Simulation summary

compound  space group  method  r2SCAN isobaric heat capacity at 300 K [J/(mol K)]  lab value
orthorhombic LuAlO3  -  r²SCAN, quasi-harmonic to first order, at constant pressure, with the electrons' part, if any  91.5  -
FeCo2Sn3  Pmma, No. 51  r²SCAN, quasi-harmonic to first order, at constant pressure, with the electrons' part, if any  148.8  -
BeSiP2  I-42d  r²SCAN, quasi-harmonic to first order, at constant pressure, with the electrons' part, if any  75.2  -
Rb6CaF8  Fm-3m, No. 225  r²SCAN, quasi-harmonic to first order, at constant pressure, with the electrons' part, if any  366  -
Sc8C2N3  C2/m, No. 12  r²SCAN, quasi-harmonic to first order, at constant pressure, with the electrons' part, if any  268  -
Y2SbSe  R-3m  r²SCAN, quasi-harmonic to first order, at constant pressure, with the electrons' part, if any  99.2  -
CaAl4As4  P-3m1, No. 164  r²SCAN, quasi-harmonic to first order, at constant pressure, with the electrons' part, if any  203.4  -
Mg2GeO4  Fd-3m, No. 227  r²SCAN, quasi-harmonic to first order, at constant pressure, with the electrons' part, if any  124.6  -
MnSn2  I4/mcm, No. 140  r²SCAN, quasi-harmonic to first order, at constant pressure, with the electrons' part, if any  76.8  -
VCrAlGe  F-43m  r²SCAN, quasi-harmonic to first order, at constant pressure, with the electrons' part, if any  95.6  -
Mg2Pd5  C2/m, No. 12  r²SCAN, quasi-harmonic to first order, at constant pressure, with the electrons' part, if any  172.2  -
ZnCo2O4  P4122  r²SCAN, quasi-harmonic to first order, at constant pressure, with the electrons' part, if any  133.7  -
ScHg2Sn  P4/mmm  r²SCAN+rVV10, quasi-harmonic to first order, at constant pressure, with the electrons' part, if any  103.6  -
Ca2Pt3O8  R-3m, No. 166  r²SCAN, quasi-harmonic to first order, at constant pressure, with the electrons' part, if any  242  -
InSCl  P21/c  r²SCAN+rVV10, quasi-harmonic to first order, at constant pressure, with the electrons' part, if any  70.5  -
Sb4Te3  R-3m, No. 166  r²SCAN+rVV10, quasi-harmonic to first order, at constant pressure, with the electrons' part, if any  174.3  -
CoNiCuGe2  Pmma, No. 51  r²SCAN, quasi-harmonic to first order, at constant pressure, with the electrons' part, if any  120.5  -
La4Ir6O19  I23  r²SCAN, quasi-harmonic to first order, at constant pressure, with the electrons' part, if any  571  -
B20 MnSi  P213  r²SCAN, quasi-harmonic to first order, at constant pressure, with the electrons' part, if any  44.2  heat capacity 45.93 J/(mol K) (298.15 K)
scheelite-type ZrGeO4  -  r²SCAN, quasi-harmonic to first order, at constant pressure, with the electrons' part, if any  108.0  -
pyrochlore Nd2Zr2O7  -  r²SCAN, quasi-harmonic to first order, at constant pressure, with the electrons' part, if any  227  heat capacity 223.39 J/(mol K) (298 K)
Mg4GeSi  R-3m, No. 166  r²SCAN, quasi-harmonic to first order, at constant pressure, with the electrons' part, if any  139.2  -
BaSrF4  P4/mmm, No. 123  r²SCAN, quasi-harmonic to first order, at constant pressure, with the electrons' part, if any  142.2  -
pyrite-type MnSe2  -  r²SCAN, quasi-harmonic to first order, at constant pressure, with the electrons' part, if any  72.6  -
MgGe2Br6  Pa-3, No. 205  r²SCAN, quasi-harmonic to first order, at constant pressure, with the electrons' part, if any  221.4  -
Ca3MoO6  R-3, No. 148  r²SCAN, quasi-harmonic to first order, at constant pressure, with the electrons' part, if any  198  -
Y3GaO6  Cmc21, No. 36  r²SCAN, quasi-harmonic to first order, at constant pressure, with the electrons' part, if any  199  -
sillenite Bi12TiO20  -  r²SCAN, quasi-harmonic to first order, at constant pressure, with the electrons' part, if any  710  -
Heusler Co2ZrSn  Fm-3m  r²SCAN, quasi-harmonic to first order, at constant pressure, with the electrons' part, if any  96.0  -
Zr2TiC3  P-3m1  r²SCAN, quasi-harmonic to first order, at constant pressure, with the electrons' part, if any  112.8  -
Lu2Si2O7  P21/c, No. 14  r²SCAN, quasi-harmonic to first order, at constant pressure, with the electrons' part, if any  188  -
Sr2VO4  I4/mmm, No. 139  r²SCAN, quasi-harmonic to first order, at constant pressure, with the electrons' part, if any  149.8  -